DFT results

According to r2SCAN meta-GGA, Ga₁₇CuNb₃₆C₁₈ (#187) has a unit cell volume of 1040 Å³, a number of atoms in the cell of 72 and a volume per atom of 14.44 Å³.
According to r2SCAN meta-GGA, TlGeIO₆ (#149) has a unit cell volume (Z = 1) of 140.0 Å³.
According to RPBE, CuRb₄AsBr₃ (#187) has a unit cell volume (Z = 1) of 417.0 Å³.
According to DFT (PBEsol), Al₄HgAs₄S (#160) has a unit cell volume (hexagonal axes) of 699.4 Å³, a number of formula units Z of 3 and a volume per atom of 23.31 Å³.
At the HSE06 hybrid DFT level, Lu₂Si₂O₇ (#92) shows a unit cell volume (Z = 4) of 517.0 Å³.
At the rev-vdW-DF2 level, 1T-HfSe₂ (#164) shows a unit cell volume of 74.67 Å³, a number of formula units Z of 1 and a volume per atom of 24.89 Å³.
At the DFT (PBEsol) level, Sn₃Sb₄ (#176) shows a unit cell volume (14 atoms) of 386.8 Å³.
According to HISS+SOC, PtNiSi₂ (#31) has a unit cell volume (8 atoms) of 106.0 Å³ and a volume per atom of 13.25 Å³.